crystal; space group; case; functional; heat-carrier mean free path (median) [nm]; median speed of heat-carrying phonons [km s⁻¹]; median phonon lifetime (heat-carrying modes) [ps]
ScH₂Br; R3̄m; at a temperature of 300 K; r2SCAN+rVV10; 20; 2.8; 6.9
NbO2; P-1; at 300 K; r2SCAN meta-GGA; 32; 3.3; 8.1
BaCaSi; Pnma; at 600 K; r2SCAN meta-GGA; 20; 1.9; 9.3
NiCoP4O12; C2/c; at 600 K; r2SCAN+U; 1.8; 2.4; 0.98
CuFeAlO₄; P2₁; at a temperature of 300 K; r2SCAN+U; 81; 4.1; 14
Ca₃BiAs; Pmmn; at a temperature of 300 K; r2SCAN+rVV10; 4.6; 1.7; 3.8
o-silicon diphosphide; Pbam; at a temperature of 300 K; r2SCAN+rVV10; 120; 3.3; 30
tetragonal perovskite PbVO₃; -; at a temperature of 300 K; r2SCAN+U; 84; 2.3; 41
Ag2NiGeS4; P1; at 300 K; r2SCAN meta-GGA; 8.8; 1.7; 5.0
Ti2AlN; P63/mmc; at 600 K; r2SCAN meta-GGA; 22; 3.8; 5.6
ZnMnTeO6; P-31c; at 300 K; r2SCAN+U; 36; 3.4; 9.4
KPrTe₄; P4/nbm; at a temperature of 300 K; r2SCAN+rVV10; 19; 1.6; 11